Simulation summary

When the strontium silver germanide SrAg2Ge2 (space group I4/mmm, #139) is calculated with r2SCAN, the calculated band gap is 0.00 eV.
We ran r2SCAN on the lithium silver fluoride Li2AgF4 (space group Aea2, #41) and found that its calculated direct gap Eg^dir is 0.71 eV.